SrBiAuSe₃ (#11)
functional: r²SCAN+rVV10
bulk modulus B: 49 GPa

CaSc₄Ga₅ (#123)
functional: r2SCAN
bulk modulus B: 71 GPa